Within DFT-PBEsol, the AgAsO3 (110) surface [C2/m] (16.3 Å thick) is found to have a calculated bandgap energy of 0.6 eV.

NiSi(001) deposited on InSe(0001) [P6_3/mmc] was studied in r²SCAN+rVV10 (remark: this method failed a lab check: work of separation), where its work of separation W_sep equals 0.46 J m-2.

NbRh3Ge2 [P4/mmm] was studied in DFT-PBEsol, where its stiffness matrix element C33 equals 257.7 GPa, its stiffness matrix element C44 equals 77.71 GPa, its Poisson's ratio (Voigt–Reuss–Hill average) equals 0.406, its vL (polycrystal) equals 5.145 km s⁻¹, its S-wave velocity of the polycrystalline material equals 2.050 km s⁻¹ and its elastic Debye temperature θD equals 284.8 K.

Within DFT-r2SCAN, Ca2ScPt4Ga3 [P-4m2] is found to have an average QTAIM charge of Ca of 1.45 e, an average QTAIM charge of Sc of 1.59 e, an average QTAIM charge of Pt of -1.36 e and an average QTAIM charge of Ga of 0.32 e.

AmAu4 [I4/mmm] was studied in DFT-r2SCAN, where its enthalpy of formation equals -0.5 eV per atom.

Within r²SCAN with spin–orbit coupling, electron transport in ZnSiAsP [Cc] is found to have a maximum power factor divided by relaxation time at room temperature of 11 ×10¹⁰ W/(m K² s), a maximum power factor divided by relaxation time at 600 K of 32 ×10¹⁰ W/(m K² s) and a maximum power factor divided by relaxation time at 900 K of 61 ×10¹⁰ W/(m K² s).

Within r²SCAN+rVV10, NaScPaSe4 [Imma] is found to have a magnitude of ms(Pa) with SOC of 0.89 μ_B.

PbSnSSe [R-3m] was studied in DFT-HSE06, where its calculated smallest direct gap equals 0.222 eV.

A F-for-O substitution paired with a F-for-O substitution (F_O–F_O) in cubic Sc2O3 was studied in DFT-HSE06, where its metastable (2+/+) thermodynamic transition level above the valence band edge equals 5.02 eV, its metastable (2+/+) thermodynamic transition level below the conduction band edge equals 0.68 eV, its metastable (+/0) thermodynamic transition level above the valence band edge equals 5.00 eV and its metastable donor ionization energy (+/0) equals 0.70 eV.

Within r²SCAN with spin–orbit coupling, AgIn3Sb2Te2 [P-4m2] (remark: The undoped crystal's own electrons and holes change the coefficient by 10 μV/K or more up to 10¹⁹ per cm³ at 300 K, up to 10¹⁹ at 600 K and up to 10²⁰ at 900 K, and the second set's often at heavier doping and lower temperature too. Those values, of which some even have their sign reversed, hang on the gap, and on giving electrons and holes the same relaxation time. r2SCAN usually makes a gap too narrow. HSE06 gives these bands a gap of 0.27 eV) is found to have a Seebeck coefficient S of the undoped material at room temperature of -78 μV K⁻¹, a Seebeck coefficient S of the undoped material at 600 K of -72 μV K⁻¹ and a Seebeck coefficient S of the undoped material at 900 K of -88 μV K⁻¹.

C6O3N6 [P6_3/m] was studied in GW (G₀W₀@r²SCAN), where its calculated bandgap energy equals 7.0 eV.

Within DFT-PBEsol, Fe5Co2Ni [Cmm2] is found to have a mean atomic volume of 11 Å³/atom.

HfCu4Zn8 [I4/mmm] was studied in DFT-r2SCAN, where its λ_dip (reflectance) equals 460 nm and its reflectance at the dip minimum equals 48 %.

Within DFT-r2SCAN, Ti5CoZn4 [P4/mmm] is found to have a bulk modulus of 136 GPa.

LuFe2CoC [P4/mmm] (on the lattice of ScFe2CoC) was studied in SevenNet-l3i5 (machine-learned potential), where its Hill shear modulus equals 66.85 GPa, its Hill-averaged Young's modulus equals 182.2 GPa, its stiffness matrix element C11 equals 357.9 GPa, its stiffness matrix element C12 equals 119.4 GPa, its stiffness matrix element C13 equals 165.1 GPa and its stiffness matrix element C33 equals 392.1 GPa.

Within DFT-r2SCAN, the Nb5Ge3B (0001) surface [P6_3/mcm] is found to have an E_vac − EF of 3.6 eV.

Within DFT-PBEsol, Ti2MnRh2AuGa2 [P-4m2] is found to have an enthalpy of formation of -0.6 eV per atom.

Within DFT-r2SCAN, CuCr4VSe8 [F-43m] is found to have an enthalpy of formation of -0.8 eV per atom.

Rb3Li2ZnF9 [P-3m1] was studied in DFT-r2SCAN, where its unscreened intraband plasma energy equals 0.58 eV, its lowest principal unscreened plasma frequency equals 0.52 eV, its position of the lowest plasmon resonance equals 0.89 eV, its width Δ(ħω) of the transparency band above the plasmon equals 0.00 eV, its total solar absorptance of an opaque surface equals 84 % and its T_vis of a 10 nm film equals 98 %.

Zn8S3SeTe4 [P3m1] was studied in DFT-HSE06, where its calculated smallest direct gap equals 1.288 eV.

CaCoSn2 [Cmcm] was studied in DFT-r2SCAN, where its elastic constant C11 equals 134 GPa, its elastic constant C12 equals 28.1 GPa, its elastic constant C13 equals 63.6 GPa, its elastic constant C22 equals 89.1 GPa, its elastic constant C23 equals 22.1 GPa and its elastic constant C33 equals 104 GPa.

Fr2Rb3AtO6 [C2/m] was studied in DFT-r2SCAN, where its EFG tensor eigenvalue Vzz for Fr equals -35.7 ×10²¹ V/m², its ηQ(Fr) equals 0.67, its EFG tensor eigenvalue Vzz for At equals 1.55 ×10²¹ V/m² and its ηQ(At) equals 0.60.

Within RPBE, Zr7N8 [P-1] is found to have a RPBE-calculated hydrogen adsorption energy ΔE_H* of -0.09 eV.

Fddd TiSi2(111) on Fm-3m MgO(100) was studied in r²SCAN+rVV10 (remark: this method failed a lab check: work of separation), where its work of separation W_sep equals 0.556 J m-2.